- CuBS<sub>2</sub> in P2<sub>1</sub>, +0.75% axial strain in the [001] direction: r²SCAN energy relative to the unstrained cell 0.241 meV/atom, uniaxial stress, positive in tension 0.768 GPa
- AlSc<sub>3</sub>O<sub>6</sub> in R-3: r2SCANh calculated least direct gap 6.02 eV, density 3.92 g/cm³, energy above competing phases 0 meV/atom